BiO6W2 [C2/c, no. 15] was studied in r2SCAN meta-GGA, where its unit cell volume (Z = 4) equals 457.6 Å³ and its volume per atom equals 12.71 Å³.

orthorhombic OsB2 [Pmmn] was studied in r2SCAN+rVV10, where its unit cell volume (6 atoms) equals 54.60 Å³.

Within DFT-LDA, CsI2In [C2/c, no. 15] (remark: doubtful: it relaxed to a cell whose proportions differ from the given one's by over 8%) is found to have a unit cell volume (Z = 4) of 714.3 Å³ and a volume per atom of 44.64 Å³.

Within EAM (force field), Au2CoCuPd2 [Pm, no. 6] is found to have a unit cell volume of 87.37 Å³ and a number of atoms in the cell of 6.

ordered ZnS0.2Te0.8 [I-4, no. 82] was studied in optPBE-vdW, where its unit cell volume (20 atoms) equals 555.5 Å³.

S3Te5W4 [Cm, no. 8] was studied in r2SCAN+rVV10, where its unit cell volume equals 557.4 Å³ and its number of formula units Z equals 2.

Within r2SCAN meta-GGA, Cu3STe2 [Cmcm, no. 63] is found to have a unit cell volume of 515.0 Å³ and a number of formula units Z of 4.

AlCo4Mn2Si [C2/m, no. 12] was studied in MACE-MPA-0 (machine-learned potential), where its unit cell volume (16 atoms) equals 181.7 Å³.

FeO3Sm [R3c, no. 161] was studied in r2SCAN meta-GGA, where its unit cell volume (hexagonal axes) equals 349.5 Å³ and its number of formula units Z equals 6.

Within MACE-MPA-0 (machine-learned potential), Ba3O9ScTi2 [P-3m1, no. 164] is found to have a unit cell volume (Z = 1) of 205.3 Å³.

SiV3 [P42/n, no. 86] was studied in r2SCAN meta-GGA, where its unit cell volume (Z = 8) equals 427.2 Å³ and its volume per atom equals 13.35 Å³.

Ti2CuAl [Cmmm] was studied in DFT (PBEsol), where its unit cell volume (Z = 2) equals 118.1 Å³.